Calculations on Ba6Nb2O11 (space group P1, No. 1) with r2SCAN meta-GGA (remark: signs depend on the cell's orientation) yield an ionic Pockels tensor component r22^ion of 0.92 pm/V, an ionic Pockels tensor component r21^ion of 0.54 pm/V, an ionic Pockels tensor component r32^ion of -0.38 pm/V, an ionic Pockels tensor component r52^ion of 0.47 pm/V, an ionic Pockels tensor component r61^ion of 0.39 pm/V and an ionic Pockels tensor component r13^ion of 0.43 pm/V. Calculations on Zn2TeS (space group Cm, No. 8) with r2SCAN meta-GGA (remark: signs depend on the cell's orientation) yield an ionic Pockels tensor component r11^ion of -0.18 pm/V, an ionic Pockels tensor component r23^ion of 0.38 pm/V, an ionic Pockels tensor component r42^ion of 0.31 pm/V, an ionic Pockels tensor component r53^ion of 0.21 pm/V, an ionic Pockels tensor component r31^ion of 0.15 pm/V and an ionic Pockels tensor component r51^ion of -0.12 pm/V. With r2SCAN and r2SCAN+rVV10, we obtain for CdSe (space group R3m, No. 160) (remark: signs depend on the cell's orientation) an ionic Pockels tensor component r33^ion of -0.97 pm/V, an ionic Pockels tensor component r13^ion of 0.45 pm/V, an ionic Pockels tensor component r51^ion of 0.43 pm/V and an ionic Pockels tensor component r22^ion of -0.20 pm/V. Calculations on CTGS (Ca3Ga3TaSi2O14) with r2SCAN meta-GGA (remark: signs depend on the cell's orientation) yield an ionic Pockels tensor component r11^ion of 0.68 pm/V and an ionic Pockels tensor component r41^ion of -0.16 pm/V. With r2SCAN meta-GGA, we obtain for MgGaAlS4 (space group I-4, No. 82) (remark: signs depend on the cell's orientation) an ionic Pockels tensor component r41^ion of 0.25 pm/V, an ionic Pockels tensor component r63^ion of -0.18 pm/V, an ionic Pockels tensor component r51^ion of -0.16 pm/V and an ionic Pockels tensor component r13^ion of 0.05 pm/V. With r2SCAN meta-GGA, we obtain for RbBe2B2O4(BO3) (space group Pmn21, No. 31) (remark: signs depend on the cell's orientation) an ionic Pockels tensor component r33^ion of -0.16 pm/V, an ionic Pockels tensor component r23^ion of 0.35 pm/V, an ionic Pockels tensor component r42^ion of 0.07 pm/V, an ionic Pockels tensor component r51^ion of -0.26 pm/V and an ionic Pockels tensor component r13^ion of -0.09 pm/V. With r2SCAN meta-GGA, we obtain for Cd2BeO3 (space group Cmc21, No. 36) (remark: signs depend on the cell's orientation) an ionic Pockels tensor component r33^ion of -0.45 pm/V, an ionic Pockels tensor component r13^ion of 1.27 pm/V, an ionic Pockels tensor component r51^ion of 0.58 pm/V, an ionic Pockels tensor component r23^ion of 0.87 pm/V and an ionic Pockels tensor component r42^ion of 0.49 pm/V. Calculations on IrSi3P2 (space group P1, No. 1) with r2SCAN meta-GGA (remark: signs depend on the cell's orientation) yield an ionic Pockels tensor component r33^ion of 0.10 pm/V, an ionic Pockels tensor component r53^ion of 0.06 pm/V, an ionic Pockels tensor component r12^ion of 0.16 pm/V, an ionic Pockels tensor component r31^ion of -0.09 pm/V, an ionic Pockels tensor component r61^ion of 0.00 pm/V and an ionic Pockels tensor component r11^ion of -0.03 pm/V.